* Li2MnUSe4 (P2/m): r²SCAN mean Bader charge (Li) 0.91 e, mean Bader charge (Mn) 1.20 e, mean Bader charge (U) 1.96 e, mean Bader charge (Se) -1.24 e
* LaCoAg (C2/m): r²SCAN mean Bader charge (La) 1.33 e, mean Bader charge (Co) -0.56 e, mean Bader charge (Ag) -0.77 e
* C17H13NO3 (P-1): r2SCAN+rVV10 mean Bader charge (C) 0.23 e, mean Bader charge (H) 0.07 e, mean Bader charge (O) -1.17 e, mean Bader charge (N) -1.26 e
* Y4Ni3Pt (Pm): r²SCAN mean Bader charge (Y) 1.56 e, mean Bader charge (Ni) -1.41 e, mean Bader charge (Pt) -2.03 e
* NiPtCrO6 (P-31c): r2SCAN+U mean Bader charge (Ni) 1.45 e, mean Bader charge (Pt) 1.83 e, mean Bader charge (Cr) 2.08 e, mean Bader charge (O) -0.89 e
* K2TiSi6O15 (P-1): r²SCAN mean Bader charge (K) 0.90 e, mean Bader charge (Ti) 2.47 e, mean Bader charge (Si) 3.34 e, mean Bader charge (O) -1.62 e
* Sr6ScAl(BO3)6 (R-3): r²SCAN mean Bader charge (Sr) 1.65 e, mean Bader charge (Sc) 2.16 e, mean Bader charge (Al) 2.61 e, mean Bader charge (B) 2.40 e, mean Bader charge (O) -1.61 e
* Sr2PdZn (R3m): r2SCAN+rVV10 mean Bader charge (Sr) 0.94 e, mean Bader charge (Pd) -1.47 e, mean Bader charge (Zn) -0.40 e
* Ba2Pd2Au (Immm): r²SCAN mean Bader charge (Ba) 1.21 e, mean Bader charge (Pd) -0.78 e, mean Bader charge (Au) -0.85 e
* K2PdBr4Cl2 (C2/m): r2SCAN+rVV10 mean Bader charge (K) 0.87 e, mean Bader charge (Pd) 0.82 e, mean Bader charge (Br) -0.39 e, mean Bader charge (Cl) -0.49 e
* VRh5 (Cmmm): r²SCAN mean Bader charge (V) 1.31 e, mean Bader charge (Rh) -0.26 e
* PbAuCl3 (P21/c): r2SCAN+rVV10 mean Bader charge (Pb) 1.32 e, mean Bader charge (Au) 0.33 e, mean Bader charge (Cl) -0.55 e